Crystal, Space group, System, Functional, Remark, Result
Sr2CaI6, C2/m, "two-dimensional (2D) nanosheet, 2 layers", r2SCAN+D3(BJ), -, surface EA 2.67 eV
"iron-germanium-boron-carbon glass (56 at.% Fe, 11 at.% Ge, 27 at.% B and 6 at.% C)", -, -, DFT-r2SCAN, a learned potential made the glass, mass per unit volume 7.01 g/cm³
CsPbPdF6, Imma, -, DFT-r2SCAN, -, electron effective mass 2.30 mₑ
CdZnTe2, Cm, "cadmium-site dysprosium (DyCd), site 2a at 0 0 0", DFT-HSE06, 4f levels left out, (+/0) charge transition level above the VBM 1.82 eV; (+/0) charge transition level below the CBM 0.01 eV